DFT results

MnTiI₄ (P2/m); r²SCAN+U+rVV10; unit cell volume (Z = 1) 205.1 Å³; volume per atom 34.18 Å³